Calculations on tetragonal ZrTiSi2O8 (#119) with vdW-DF-cx yield a theoretical band gap of 2.59 eV.

Calculations on cubic Tm10Mn13C18 (#217) with DFT-r2SCAN (remark: 4f levels left out) yield a theoretical band gap of 0.00 eV.

With DFT-HSE06, we obtain for Na3Cr2NpSe6 (C2/m) a theoretical band gap of 1.16 eV.

With DFT-HSE06, we obtain for Ga2Al2Te3S3 (Cm) a theoretical band gap of 1.67 eV.